First-principles data

[HSE06] triclinic C11H15N3O5 (P-1, triclinic): calculated band gap = 4.35 eV
[r2SCAN] orthorhombic K2SmMoO8P (Ibca, orthorhombic) (remark: 4f levels left out): calculated band gap = 4.40 eV
[r2SCAN] monoclinic Zn2GeO3 (P2_1/c, monoclinic): V/N = 13.6 Å³/atom
[r2SCAN+rVV10] BaZrO3(100)/Sc2O3(100) interface: work of interfacial separation = 2.08 J/m², shortest distance across the interface = 1.97 Å, interface dipole potential = 0.636 eV
[HSE06] cristobalite-like GeSe2 (I-42d, tetragonal), F_Se: full width at half maximum of the emission band at room temperature for electron capture at charge 0 = 0.46 eV
[r2SCAN] Sr2CdSi (Amm2), on the lattice of Sr2InSi: electronic DOS in a window of about ±0.2 eV centered on the Fermi energy = 0.639 states/eV per atom, avg. Fermi velocity v_F = 2.385 10⁵ m/s, directionally averaged bare plasma frequency = 1.798 eV, ρ_0λ averaged over transport directions = 39.34 10⁻¹⁶ Ω m²
[PBEsol] tetragonal Ga2GeSe (I-42d, tetragonal): frequency of the lowest Γ-point optical mode (negative values denote imaginary frequencies) = 62.29 1/cm
[r2SCAN+U] Rb2AgPu3O12 (R-3m): Pu spin moment magnitude (with SOC) = 1.01 μB, total spin magnetic moment with spin-orbit coupling = 0.97 μB per formula unit
[r2SCAN with HSE06 band edges] orthorhombic lead zirconium titanium oxide (Pb3ZrTi2O9) (Pmm2, orthorhombic), H_i: (+/-) level relative to the valence band maximum = 2.72 eV, (+/-) level's depth below the conduction band minimum = 0.66 eV
[HSE06] trigonal In3SCl7 (P3m1, trigonal): calculated smallest valence-to-conduction band separation at the same k-point = 4.03 eV, calculated E_g (with SOC) = 3.96 eV
[r2SCAN] orthorhombic lead platinum oxide (Pb2PtO6) (Pnnm, orthorhombic): Pt–O nearest-neighbor distance = 1.98 Å, Pb–O nearest-neighbor distance = 2.15 Å
[r2SCAN] La4CuZn (P4/mmm): volume magnetization μ_0M = 0.13 T, spin polarisation at the Fermi level = 1 %